First-principles data

With HSE06 with independent particles, we obtain for LaCoO3 (R-3c) (wavelength: 193) an absorption coefficient at 193 nm on HSE06's bands of 38.84 per μm and an electronic permittivity by independent particles on HSE06's bands of 5.53.